SrPo (Fm-3m, #225), (0 0 1) surface, 10.1 Å thick
functional: PBEsol+SOC
remark: doubtful: it includes the strain energy of another functional's geometry
surface energy: 0.31 J m-2

Sn3TeSeS (P21/m), electrons
functional: r2SCAN+SOC
remark: The undoped crystal's own electrons and holes change the coefficient by 10 μV/K or more up to 10¹⁸ per cm³ at 600 K and up to 10¹⁹ at 900 K, and the second set's often at heavier doping and lower temperature too. Those values hang on the gap, and on giving electrons and holes the same relaxation time. r2SCAN usually makes a gap too narrow. HSE06 gives these bands a gap of 0.54 eV
(S²σ/τ)_max at room temperature subject to abs(S) ≥ 100 μV/K: 3.4 ×10¹⁰ W/(m K² s)
(S²σ/τ)_max at T = 600 K subject to abs(S) ≥ 100 μV/K: 9.5 ×10¹⁰ W/(m K² s)
(S²σ/τ)_max at T = 900 K subject to abs(S) ≥ 100 μV/K: 25 ×10¹⁰ W/(m K² s)

Hf<sub>3</sub>CdN<sub>4</sub> (Pm-3m, #221)
functional: DFT-LDA
density of states within about 0.2 eV of the Fermi energy: 0.156 states/eV per atom

RuCoSr<sub>4</sub>O<sub>8</sub> (Cmmm, #65)
functional: r2SCAN+U
net magnetization: 0.00 μB/atom

AsTeSe3 (P21/m)
functional: r2SCAN+SOC
remark: The undoped crystal's own electrons and holes change the coefficient by 10 μV/K or more up to 10²¹ per cm³ at 300 K, up to 10²¹ at 600 K and up to 10²¹ at 900 K, and the second set's often at heavier doping and lower temperature too. Those values, of which some even have their sign reversed, hang on the overlap, and on giving electrons and holes the same relaxation time. r2SCAN can close a real gap. HSE06 gives these bands no gap
undoped Seebeck coefficient at room temperature: 1 μV K⁻¹
undoped Seebeck coefficient at 600 K: 1 μV K⁻¹
undoped Seebeck coefficient at 900 K: 2 μV K⁻¹

VOCl (Pmmn, #59)
functional: PBE0
local spin moment on V: 1.52 μ_B
experiment: ordered moment 1.48 μB (orthorhombic, for V, 4 K)

Nb4CN3 (Cmm2)
functional: SCAN+rVV10
density of states within about 0.2 eV of the Fermi energy: 0.398 states/eV per atom

TaTmCa<sub>2</sub>O<sub>6</sub> (P2<sub>1</sub>/c, #14)
functional: r²SCAN
remark: 4f levels left out
E above hull: 0.0 meV atom⁻¹
D<sub>calc</sub>: 6.81 g/cm3
DFT+SOC formation energy: -3.507 eV atom⁻¹

Ti<sub>5</sub>Ga<sub>2</sub>N<sub>3</sub> (R-3m, #166)
functional: r²SCAN
plasma frequency: 2.9 eV
⟨v_F²⟩^(1/2): 0.27 ×10⁶ m/s
logarithmic average phonon frequency ω<sub>log</sub>: 34 meV
ħω̄_2: 43 meV
Eliashberg function moment 2∫ω α²F(ω) dω: 1000 meV²
energy below which phonons contribute 50% of the EPC constant λ: 32 meV

IrCa<sub>2</sub>Ge<sub>3</sub> (Fmmm, #69)
functional: r²SCAN
ε<sub>2</sub> at 0.5 eV excluding the intraband (Drude) term: 28
ε<sub>2</sub> at 0.75 eV excluding the intraband (Drude) term: 30
ε<sub>2</sub> at 1 eV excluding the intraband (Drude) term: 34
ε<sub>2</sub> at 1.25 eV excluding the intraband (Drude) term: 20
ε<sub>2</sub> at 1.5 eV excluding the intraband (Drude) term: 15
ε<sub>2</sub> at 2 eV excluding the intraband (Drude) term: 10

Cmc21 Zn2PN3(100) on Fd-3m Si(110)
functional: r2SCAN+rVV10
work of separation: 2.07 J m-2
minimum distance across the interface d<sub>min</sub>: 1.79 Å
interfacial dipole: -1.22 eV

CmPdCuSi<sub>2</sub> (I-4m2, #119)
functional: r²SCAN
DFT+SOC formation energy: -0.730 eV atom⁻¹
density of states at the Fermi level with spin-orbit coupling: 0.33 per eV per atom

Cs2TlSn2Br7 (I4/mmm)
functional: r2SCAN+rVV10
electron DOS effective mass: 0.84 mₑ
CB effective density of states at room temperature: 1.9e+19 per cm³
energy offset of the second conduction band from the first: 0.00 eV
hole effective mass m<sub>h</sub>*: 0.18 mₑ
m<sub>dh</sub>*: 0.49 mₑ
effective density of states for holes at room temperature: 8.5e+18 per cm³

PbSrBr (R-3m, #166)
functional: HSE
remark: doubtful: it includes the strain energy of another functional's geometry
ΔE<sub>f</sub>: -1.34 eV atom⁻¹

Ca2Sb2O2Se3 (C2/m)
functional: r²SCAN
remark: elastically unstable
D<sub>calc</sub>: 4.96 g/cm3

InSe (C2/m, #12)
functional: r2SCAN+rVV10
overall nucleus-to-nucleus thickness of the 2D sheet: 3.38 Å
bulk layer spacing d: 5.19 Å
shortest interatomic distance between layers: 3.44 Å

CS<sub>2</sub> (P4<sub>2</sub>/mnm, #136), at 2 GPa
functional: TASK
remark: doubtful
orientationally averaged effective hole mass (harmonic average): 0.812 mₑ

Dy3NiGaS7 (P63)
functional: r²SCAN
electric field gradient V<sub>zz</sub> at Ni: 1.09 ×10²¹ V/m²
η of the EFG at Ni: 0.00
size of the Ni NMR quadrupolar coupling C<sub>Q</sub>: 4.27 MHz
highest Ni NQR frequency: 2.14 MHz
electric field gradient V<sub>zz</sub> at Ga: -0.30 ×10²¹ V/m²
η of the EFG at Ga: 0.00

La2Ni4AuSi3 (P-4m2)
functional: r²SCAN
abs. cross section per particle volume (small sphere in water, 400–700 nm): 21 μm²/μm³
abs. cross section per particle volume (small sphere in water, 700–1350 nm): 7.0 μm²/μm³

UCoBa<sub>2</sub>O<sub>6</sub> (Fm-3m, #225)
functional: GGA-PBEsol
largest on-site spin moment: 2.406 μ_B

C<sub>4</sub>H<sub>6</sub>N<sub>8</sub>O<sub>4</sub> (Fdd2, #43)
functional: HSE
calculated lowest direct bandgap: 4.58 eV
calculated E<sub>g</sub> (with SOC): 4.53 eV

LaMnPdSi2 (I-4m2)
functional: r²SCAN
ρλ along the worst axis: 24.7 ×10⁻¹⁶ Ω m²
degree of transport spin polarisation: 76 %

InZnON (Pmc2<sub>1</sub>, #26), (0 1 0) surface, InO-terminated, with ZnN beneath
functional: r²SCAN
surface energy: 1.13 J m-2

MnMgF<sub>6</sub> (R-3, #148), temperature: 300 K
functional: r2SCAN+U
frequency at 50% cumulative lattice thermal conductivity: 75 cm-1
frequency at 90% cumulative lattice thermal conductivity: 301 cm-1

Sr2ZnF6 (P21/c)
functional: r²SCAN
band gap pressure coefficient: 63.2 meV/GPa
calculated dE_g/d ln V: -2.47 eV
calculated slope of the minimum direct gap vs. ln(V/V<sub>0</sub>): -2.47 eV
bulk modulus (K): 39.1 GPa

SrMnInP (P4/nmm)
functional: r²SCAN
D<sub>calc</sub>: 4.777 g/cm3
mean NN distance: 2.788 Å
a: 4.124 Å
c-axis lattice parameter: 11.79 Å
average In-site bond length (4 nearest neighbors): 2.916 Å

K2CuCoCl6 (P-1)
functional: r2SCAN+U
effective mass of electrons at an angle of 3° to the crystallographic a axis: 1.3 mₑ
m<sub>e</sub>* at 3° from b: 1.7 mₑ

C<sub>8</sub>H<sub>7</sub>BrO (Cc, #9)
functional: r2SCAN+rVV10
size of the Br NMR quadrupolar coupling C<sub>Q</sub>: 557 MHz
highest Br NQR frequency: 279 MHz

InKS (Cmcm, #63)
functional: r²SCAN
mean atomic volume: 30.0 Å^3/atom

Ti<sub>3</sub>S<sub>2</sub>Se<sub>4</sub> (P3m1, #156)
functional: HSE06+D3(BJ)
mean atomic volume: 19.5 Å^3/atom

C<sub>2</sub>H<sub>5</sub>Cl (P2<sub>1</sub>/c, #14)
functional: r2SCAN+rVV10 shifted to the HSE06 gap
589 nm refractive index for polarization 55° off the c-axis: 1.54
index of refraction for b-polarized light (589 nm): 1.58
refractive index n at 22° from [100] (λ = 589 nm): 1.66

HfZr8Co2 (P-1)
functional: r²SCAN
Bader partial charge averaged over Hf sites: 0.08 e
Bader partial charge averaged over Zr sites: 0.51 e
Bader partial charge averaged over Co sites: -2.09 e